Calculated properties

* Ce2SbON in I-4m2: DFT-r2SCAN B/G 2.22, longitudinal wave velocity 4.28 km s⁻¹, v_t 2.27 km s⁻¹, Debye sound velocity v_D 2.54 km s⁻¹, Debye temperature 278 K, minimum lattice contribution to the thermal conductivity 0.66 W/m-K
* Zr3PdGa3 in C2/m: DFT-r2SCAN (remark: metallic, and in good metals electrons carry most of the heat) B/G 2.03, longitudinal wave velocity 5.36 km s⁻¹, v_t 2.92 km s⁻¹, Debye sound velocity v_D 3.26 km s⁻¹, Debye temperature 367 K, minimum lattice contribution to the thermal conductivity 0.89 W/m-K
* Sr2CaWO6 in Fm-3m: DFT-r2SCAN B/G 2.37, longitudinal wave velocity 5.88 km s⁻¹, v_t 3.06 km s⁻¹, Debye sound velocity v_D 3.42 km s⁻¹, Debye temperature 421 K, minimum lattice contribution to the thermal conductivity 1.1 W/m-K
* AuRu(PO4)2 in P-1: DFT-r2SCAN B/G 1.83, longitudinal wave velocity 4.64 km s⁻¹, v_t 2.61 km s⁻¹, Debye sound velocity v_D 2.90 km s⁻¹, Debye temperature 370 K, minimum lattice contribution to the thermal conductivity 1.0 W/m-K
* AgSiBO4 in I-4: DFT-r2SCAN B/G 2.38, longitudinal wave velocity 6.89 km s⁻¹, v_t 3.57 km s⁻¹, Debye sound velocity v_D 4.00 km s⁻¹, Debye temperature 532 K, minimum lattice contribution to the thermal conductivity 1.6 W/m-K
* BiFeO4 in Cmmm: r²SCAN+U B/G 2.17, longitudinal wave velocity 6.16 km s⁻¹, v_t 3.29 km s⁻¹, Debye sound velocity v_D 3.67 km s⁻¹, Debye temperature 476 K, minimum lattice contribution to the thermal conductivity 1.3 W/m-K
* Fe2Pd8Sb in C2/m: DFT-r2SCAN (remark: metallic, and in good metals electrons carry most of the heat) B/G 3.54, longitudinal wave velocity 4.59 km s⁻¹, v_t 2.08 km s⁻¹, Debye sound velocity v_D 2.34 km s⁻¹, Debye temperature 282 K, minimum lattice contribution to the thermal conductivity 0.80 W/m-K
* Ca2Mg3Ga2 in C2/m: DFT-r2SCAN (remark: metallic, and in good metals electrons carry most of the heat) B/G 1.66, longitudinal wave velocity 5.04 km s⁻¹, v_t 2.91 km s⁻¹, Debye sound velocity v_D 3.23 km s⁻¹, Debye temperature 332 K, minimum lattice contribution to the thermal conductivity 0.72 W/m-K
* TiV4W5 in P4/mmm: DFT-r2SCAN (remark: metallic, and in good metals electrons carry most of the heat) B/G 4.75, longitudinal wave velocity 4.84 km s⁻¹, v_t 1.96 km s⁻¹, Debye sound velocity v_D 2.22 km s⁻¹, Debye temperature 270 K, minimum lattice contribution to the thermal conductivity 0.81 W/m-K
* Ti9C2N4 in P-3c1: DFT-r2SCAN (remark: metallic, and in good metals electrons carry most of the heat) B/G 1.88, longitudinal wave velocity 8.90 km s⁻¹, v_t 4.96 km s⁻¹, Debye sound velocity v_D 5.53 km s⁻¹, Debye temperature 731 K, minimum lattice contribution to the thermal conductivity 2.1 W/m-K
* In2(N2H6)F8·2H2O in P-1: r²SCAN+rVV10 B/G 2.52, longitudinal wave velocity 4.94 km s⁻¹, v_t 2.52 km s⁻¹, Debye sound velocity v_D 2.82 km s⁻¹, Debye temperature 401 K, minimum lattice contribution to the thermal conductivity 1.3 W/m-K
* La3Cu2Ag in P4/mmm: DFT-r2SCAN (remark: metallic, and in good metals electrons carry most of the heat) B/G 2.74, longitudinal wave velocity 3.40 km s⁻¹, v_t 1.68 km s⁻¹, Debye sound velocity v_D 1.89 km s⁻¹, Debye temperature 192 K, minimum lattice contribution to the thermal conductivity 0.44 W/m-K
* Sr3SF3 in R-3: DFT-r2SCAN B/G 1.72, longitudinal wave velocity 4.92 km s⁻¹, v_t 2.81 km s⁻¹, Debye sound velocity v_D 3.13 km s⁻¹, Debye temperature 332 K, minimum lattice contribution to the thermal conductivity 0.75 W/m-K
* orthorhombic LuFeO3 in Pnma: r²SCAN+U B/G 2.17, longitudinal wave velocity 6.16 km s⁻¹, v_t 3.29 km s⁻¹, Debye sound velocity v_D 3.68 km s⁻¹, Debye temperature 493 K, minimum lattice contribution to the thermal conductivity 1.4 W/m-K
* AuSbSe in Cm: r²SCAN+rVV10 (remark: metallic, and in good metals electrons carry most of the heat) B/G 1.92, longitudinal wave velocity 2.71 km s⁻¹, v_t 1.50 km s⁻¹, Debye sound velocity v_D 1.68 km s⁻¹, Debye temperature 172 K, minimum lattice contribution to the thermal conductivity 0.38 W/m-K
* Rh3B in Cmcm: DFT-r2SCAN (remark: metallic, and in good metals electrons carry most of the heat) B/G 2.95, longitudinal wave velocity 5.71 km s⁻¹, v_t 2.76 km s⁻¹, Debye sound velocity v_D 3.10 km s⁻¹, Debye temperature 404 K, minimum lattice contribution to the thermal conductivity 1.2 W/m-K